Calculated properties

r²SCAN+rVV10 predicts that Cu$_{3}$AlP$_{2}$ (P3m1) has a net magnetic moment μ of 0.0 μB per atom.
DFT-r2SCAN gives a self-trapped electron in Sr$_{3}$B$_{6}$O$_{11}$F$_{2}$ (P2$_{1}$) (remark: the carrier may be free) an E$_{ST}$ of 1.57 eV, an energy level below the conduction band minimum of 4.61 eV and a lattice deformation energy of 3.04 eV.